First-principles data

GdPt4Tl in F-43m; r²SCAN; volume per atom: 18.6 Å^3/atom